According to LDA, PbHgSe2 (P3m1) has a conventional cell volume (4 atoms) of 128.0 Å³.